Simulation summary

Crystal	Space group	Method	Result
Ga3CoNa4O8	R-3m	the Bethe-Salpeter equation (on r²SCAN's bands)	S1 exciton binding energy (BSE) 2.568 eV; splitting between the lowest singlet and the first non-dark singlet 2119 meV; singlet–triplet energy gap ΔEST 714.8 meV
CeOCl2	P63/mmc	the Bethe-Salpeter equation (on r²SCAN's bands)	S1 exciton binding energy (BSE) 0.642 eV; singlet–triplet energy gap ΔEST 13.3 meV; lowest bright exciton oscillator strength for optimally polarised light 2.3 per nm³; total oscillator strength of the lowest bright exciton 1.55 per nm³; splitting between the lowest singlet and the first non-dark singlet 79 meV; energy separation from S1 to the first bright excitonic state 79 meV